{"formula": "CrSnO4", "sg": "P2_1/c", "xc": "HSE06", "sizes of the largest moments within atomic spheres (Cr) [μB]": 1.78}
{"formula": "C10H11NO2", "sg": "P21", "xc": "r²SCAN+rVV10", "electron density of states mass [m_e]": 8.8, "effective density of conduction states at 300 K [per cm³]": 6.5e+20, "distance to the next conduction band [eV]": 0.00, "hole mass [m_e]": 45, "hole density of states mass [m_e]": 19, "effective density of valence states at 300 K [per cm³]": 2e+21}
{"formula": "Ag2CaCl4", "sg": "C2/m", "xc": "PBEsol", "bulk modulus [GPa]": 23}
{"formula": "Mg30NiFeO32", "sg": "P4/mmm", "case": "at T = 300 K", "xc": "r²SCAN+U", "lattice thermal conductivity within one 100 nm grain (a) [W/(m K)]": 13, "lattice thermal conductivity within one 100 nm grain (b) [W/(m K)]": 13, "lattice thermal conductivity within one 100 nm grain (c) [W/(m K)]": 14}
{"formula": "Ca2NiSn8", "sg": "P4/mmm", "xc": "r2SCAN", "states at the Fermi level [per eV per atom]": 0.36}
{"formula": "MgPuCl6", "sg": "C2/m", "xc": "r²SCAN+rVV10 shifted to the HSE06 gap", "calculated onset above band gap [eV]": 0.12, "onset of direct absorption at 10 per μm [eV]": 3.42, "direct absorption at 589 nm [per μm]": 0.00, "efficiency of an ideal solar cell 0.5 μm thick by direct absorption [%]": 7.5}
{"formula": "C13H13AgN4O3S(-111) surface", "sg": "P-1", "case": "top layer a half layer of H, then CH, from the bulk band edges", "xc": "r²SCAN+rVV10", "surface electron affinity [eV]": 3.5}
{"formula": "V4WMo5", "sg": "P4/mmm", "xc": "r2SCAN", "field gradient Vzz (W) [×10²¹ V/m²]": 0.65, "field gradient's asymmetry (W)": 0.00}
{"formula": "G-phase Zr6Ni16Ge7", "xc": "r2SCAN", "plasma energy [eV]": 1.9, "root mean square Fermi speed [×10⁶ m/s]": 0.20, "coupling weighted logarithmic mean phonon energy [meV]": 20, "coupling weighted root mean square phonon energy [meV]": 22, "lambda times mean square phonon energy [meV²]": 110, "phonon energy below which half of lambda lies [meV]": 21}
{"formula": "amorphous Si56N44 at 2.384 g/cm³", "xc": "r2SCAN", "remark": "a learned potential made the glass", "static dielectric constant": 8.849}
{"formula": "CaPtZn3", "sg": "Cmcm", "xc": "r2SCAN", "states at Fermi level with spin-orbit coupling [per eV per atom]": 0.35, "cohesive energy with spin-orbit coupling [eV/atom]": 2.84}
{"formula": "LaAuAs2", "sg": "P4/nmm", "xc": "r2SCAN", "nearest neighbours (Au–As) [Å]": 2.75, "nearest neighbours (As–As) [Å]": 2.92, "nearest neighbours (La–As) [Å]": 3.09}
{"formula": "KTlAgCl3", "sg": "P2_1/m", "xc": "HSE06", "calculated band gap [eV]": 3.5}
{"formula": "Ti2Os", "sg": "P-3m1", "xc": "PBEsol", "remark": "without LO-TO splitting", "top optical phonon [cm⁻¹]": 306}
{"formula": "ScIn2N3", "sg": "Imm2", "xc": "r2SCAN", "lowest optical phonon at the zone centre (negative if imaginary) [cm⁻¹]": 108.7, "mean lattice thermal conductivity at 300 K [W/(m K)]": 50.80, "mean lattice thermal conductivity at 300 K with a single isotope of each element [W/(m K)]": 51.08}
{"formula": "As2Te3(100)/BaH2(001)", "xc": "r²SCAN+rVV10 with HSE06 band edges", "valence offset (film less substrate) [eV]": 0.37, "conduction offset (film less substrate) [eV]": -2.85}